Computed values

Within DFT-PBE, TiCr2Si6 in C222 is found to have a unit cell volume of 228.1 Å³ and a number of atoms in the cell of 18.

Within DFT-PBEsol, trigonal lithium hexafluorozirconate is found to have a cell volume (Z = 1) of 99.54 Å³.

Within r2SCAN+U, tetragonal Mn$_3$O$_2$F$_4$ in P4$_2$/mnm is found to have a unit-cell volume of 213.3 Å³ and a number of atoms in the cell of 18.

Within DFT-PBEsol, trigonal B$_4$N$_3$As in P3m1 is found to have a volume of the conventional unit cell of 59.43 Å³ and a number of atoms in the cell of 8.

L10 iron platinum was studied in MEAM (force field), where its conventional cell volume equals 26.67 Å³ and its number of formula units Z equals 1.

Within DFT (LDA), CdHgSeTe in P3m1 is found to have a volume of the conventional unit cell of 120.9 Å³, a number of atoms in the cell of 4 and a volume per atom of 30.23 Å³.

Within DFT (r2SCAN), Tl2CuF4 in Cmce is found to have a volume of the conventional unit cell (28 atoms) of 474.3 Å³.

Within DFT (r2SCAN), orthorhombic VNb$_2$CN$_2$ in Amm2 is found to have a unit cell volume (Z = 2) of 124.0 Å³ and a volume per atom of 10.33 Å³.

Within DFT-PBEsol, tetragonal InMg$_5$ intermetallic in P4/mmm is found to have a cell volume V of 135.9 Å³ and a number of atoms in the cell of 6.

Within DFT (r2SCAN), rhombohedral InBNAs in R3m is found to have a unit cell volume (hexagonal axes, 12 atoms) of 179.3 Å³ and a volume per atom of 14.94 Å³.

Within DFT (r2SCAN), Na5Sn6 in P1 is found to have a unit cell volume of 340.8 Å³, a number of atoms in the cell of 11 and a volume per atom of 30.98 Å³.

CdZn3S3Se in R3m was studied in hybrid DFT (HSE06), where its unit cell volume (hexagonal axes) equals 530.1 Å³ and its number of atoms in the cell equals 24.

RbGaGe2O6 in C2221 was studied in DFT (r2SCAN), where its unit cell volume (Z = 4) equals 686.0 Å³.

tetragonal KLi$_2$F$_3$ (potassium lithium fluoride) in I4/mmm was studied in DFT-PBEsol, where its conventional cell volume (Z = 2) equals 137.6 Å³.

Within BEEF-vdW, trigonal CuRbGeF$_6$ in P312 is found to have a cell volume V of 164.4 Å³ and a number of atoms in the cell of 9.

trigonal CsNaCdS$_2$ (cesium sodium cadmium sulfide) in P3m1 was studied in DFT-PBEsol, where its volume of the conventional unit cell (Z = 1) equals 138.7 Å³.